r2SCAN+rVV10 predicts that C10H12Br4Cl2CuN2O [P-1] has a field gradient Vzz (Cu) of -12.7 ×10²¹ V/m², a field gradient's asymmetry (Cu) of 0.12, a quadrupole coupling size (Cu) of 67.6 MHz, a highest NQR line (Cu) of 33.9 MHz, a field gradient Vzz (O) of -14.2 ×10²¹ V/m² and a field gradient's asymmetry (O) of 0.82.

r2SCAN+rVV10 gives C7H6BNO3 [P21/c] a field gradient Vzz (B) of 2.74 ×10²¹ V/m², a field gradient's asymmetry (B) of 0.67, a quadrupole coupling size (B) of 2.69 MHz, a highest NQR line (B) of 1.44 MHz, a field gradient Vzz (N) of 11.3 ×10²¹ V/m² and a field gradient's asymmetry (N) of 0.82.

r2SCAN+rVV10 gives As1 Ba2 Cu1 P1 [Pmmn, #59] a field gradient Vzz (Ba) of 4.78 ×10²¹ V/m², a field gradient's asymmetry (Ba) of 0.53, a quadrupole coupling size (Ba) of 27.3 MHz, a highest NQR line (Ba) of 14.3 MHz, a field gradient Vzz (Cu) of 6.38 ×10²¹ V/m² and a field gradient's asymmetry (Cu) of 0.05.

DFT-r2SCAN predicts that Fr1 Ga1 O8 Se2 [C2/m, #12] has a field gradient Vzz (Se) of -5.57 ×10²¹ V/m² and a field gradient's asymmetry (Se) of 0.35.

r2SCAN+U gives Nb2 O8 Pu1 [C2/m, #12] a field gradient Vzz (Nb) of -6.81 ×10²¹ V/m², a field gradient's asymmetry (Nb) of 0.96, a quadrupole coupling size (Nb) of 52.7 MHz and a highest NQR line (Nb) of 8.10 MHz.

DFT-r2SCAN predicts that Ag4 As3 Sb1 Sr2 [P4̄m2, #115] has a field gradient Vzz (Sr) of 2.44 ×10²¹ V/m², a field gradient's asymmetry (Sr) of 0.06, a quadrupole coupling size (Sr) of 18.0 MHz, a highest NQR line (Sr) of 2.99 MHz, a field gradient Vzz (Sb) of -27.1 ×10²¹ V/m² and a field gradient's asymmetry (Sb) of 0.00.

DFT-r2SCAN gives In6 Mg5 Zn1 [Immm, #71] a field gradient Vzz (Zn) of -0.90 ×10²¹ V/m², a field gradient's asymmetry (Zn) of 0.89, a quadrupole coupling size (Zn) of 2.67 MHz and a highest NQR line (Zn) of 0.718 MHz.

r2SCAN+rVV10 predicts that C₁₄H₁₃BrF₄N₂O [P1̄, #2] has a field gradient Vzz (O) of 15.5 ×10²¹ V/m², a field gradient's asymmetry (O) of 0.42, a quadrupole coupling size (O) of 9.58 MHz, a highest NQR line (O) of 2.78 MHz, a field gradient Vzz (Br) of 86.2 ×10²¹ V/m² and a field gradient's asymmetry (Br) of 0.08.

r2SCAN+rVV10 gives C₂₀H₁₄O₂ [P1̄, #2] a field gradient Vzz (O) of -18.0 ×10²¹ V/m², a field gradient's asymmetry (O) of 0.25, a quadrupole coupling size (O) of 11.2 MHz and a highest NQR line (O) of 3.30 MHz.

DFT-r2SCAN gives Ge1 Rh1 Tm1 [Pnma, #62] a field gradient Vzz (Rh) of 5.36 ×10²¹ V/m², a field gradient's asymmetry (Rh) of 0.52, a field gradient Vzz (Ge) of 3.77 ×10²¹ V/m², a field gradient's asymmetry (Ge) of 0.54, a quadrupole coupling size (Ge) of 17.9 MHz and a highest NQR line (Ge) of 2.90 MHz.

DFT-r2SCAN gives Ca1 Co2 Ga9 [P6/mmm, #191] a field gradient Vzz (Ca) of -0.72 ×10²¹ V/m², a field gradient's asymmetry (Ca) of 0.00, a quadrupole coupling size (Ca) of 0.711 MHz, a highest NQR line (Ca) of 0.152 MHz, a field gradient Vzz (Co) of -1.92 ×10²¹ V/m² and a field gradient's asymmetry (Co) of 0.00.

DFT-r2SCAN gives Pd5 Sn1 Zr1 [P4/mmm, #123] a field gradient Vzz (Zr) of 0.19 ×10²¹ V/m², a field gradient's asymmetry (Zr) of 0.00, a quadrupole coupling size (Zr) of 0.808 MHz, a highest NQR line (Zr) of 0.242 MHz, a field gradient Vzz (Sn) of -3.45 ×10²¹ V/m² and a field gradient's asymmetry (Sn) of 0.00.

r2SCAN+U predicts that Fe3V(PO4)6 [R3] has a field gradient Vzz (V) of 0.29 ×10²¹ V/m², a field gradient's asymmetry (V) of 0.00, a quadrupole coupling size (V) of 0.364 MHz and a highest NQR line (V) of 0.078 MHz.

DFT-r2SCAN gives HfNiAs [Pnma] a field gradient Vzz (Hf) of 6.90 ×10²¹ V/m², a field gradient's asymmetry (Hf) of 0.68, a quadrupole coupling size (Hf) of 562 MHz, a highest NQR line (Hf) of 114 MHz, a field gradient Vzz (Ni) of 1.89 ×10²¹ V/m² and a field gradient's asymmetry (Ni) of 0.42.

DFT-r2SCAN predicts that La1 Ni1 P1 Rh1 Sn1 [P4/nmm, #129] has a field gradient Vzz (P) of -2.04 ×10²¹ V/m² and a field gradient's asymmetry (P) of 0.00.

DFT-r2SCAN predicts that Ag1 Ca8 Mg2 [C2/m, #12] has a field gradient Vzz (Mg) of -0.56 ×10²¹ V/m², a field gradient's asymmetry (Mg) of 0.28, a quadrupole coupling size (Mg) of 2.68 MHz, a highest NQR line (Mg) of 0.792 MHz, a field gradient Vzz (Ag) of 5.03 ×10²¹ V/m² and a field gradient's asymmetry (Ag) of 0.69.

DFT-r2SCAN predicts that Au2 Rh1 Zn6 [C2/m, #12] has a field gradient Vzz (Rh) of -3.68 ×10²¹ V/m² and a field gradient's asymmetry (Rh) of 0.14.

DFT-r2SCAN predicts that Sr2H2Po [I4/mmm] has a field gradient Vzz (Sr) of 2.69 ×10²¹ V/m², a field gradient's asymmetry (Sr) of 0.00, a quadrupole coupling size (Sr) of 19.8 MHz, a highest NQR line (Sr) of 3.31 MHz, a field gradient Vzz (H) of -0.052 ×10²¹ V/m² and a field gradient's asymmetry (H) of 0.00.

DFT-r2SCAN gives In1 Mg8 [I4/mmm, #139] a field gradient Vzz (In) of -2.40 ×10²¹ V/m², a field gradient's asymmetry (In) of 0.00, a quadrupole coupling size (In) of 44.8 MHz and a highest NQR line (In) of 7.46 MHz.

DFT-r2SCAN gives Ru1 Y2 Zn6 [P3̄m1, #164] a field gradient Vzz (Zn) of -3.90 ×10²¹ V/m², a field gradient's asymmetry (Zn) of 0.10, a quadrupole coupling size (Zn) of 11.5 MHz and a highest NQR line (Zn) of 3.44 MHz.

r2SCAN+rVV10 predicts that C16H11NO2 [P-1] has a field gradient Vzz (N) of -4.13 ×10²¹ V/m², a field gradient's asymmetry (N) of 0.57, a quadrupole coupling size (N) of 2.04 MHz and a highest NQR line (N) of 1.82 MHz.

r2SCAN+rVV10 predicts that Ac1 Ba1 Sb1 Te1 [R3m, #160] has a field gradient Vzz (Sb) of 2.40 ×10²¹ V/m², a field gradient's asymmetry (Sb) of 0.00, a quadrupole coupling size (Sb) of 31.5 MHz, a highest NQR line (Sb) of 9.46 MHz, a field gradient Vzz (Te) of -2.19 ×10²¹ V/m² and a field gradient's asymmetry (Te) of 0.00.

DFT-r2SCAN predicts that Cu2MnSnTe2S2 [C2] has a field gradient Vzz (S) of 10.4 ×10²¹ V/m², a field gradient's asymmetry (S) of 0.07, a quadrupole coupling size (S) of 17.5 MHz and a highest NQR line (S) of 8.75 MHz.

DFT-r2SCAN predicts that Cd1 H1 N1 O4 [P2₁/c, #14] has a field gradient Vzz (Cd) of -12.2 ×10²¹ V/m², a field gradient's asymmetry (Cd) of 0.34, a field gradient Vzz (N) of -0.44 ×10²¹ V/m², a field gradient's asymmetry (N) of 0.26, a quadrupole coupling size (N) of 0.216 MHz and a highest NQR line (N) of 0.176 MHz.